r2SCAN+rVV10 run on B2 VTc(100)/tetragonal SnF4(001) junction finished: shortest film–substrate distance = 1.88 angstrom, interface dipole barrier = -2.65 eV
DFT (r2SCAN) run on tetragonal CaGeIr2Ti in I-4m2, #119 finished: number of electrons in occupied 3d states per Ti atom = 2.8, band center ε_3d − EF of occupied Ti states = -2.55 eV, number of electrons in occupied 5d states per Ir atom = 8.2, band center ε_5d − EF of occupied Ir states = -3.12 eV, number of electrons in occupied 4s states per Ge atom = 1.5, band center ε_4s − EF of occupied Ge states = -9.56 eV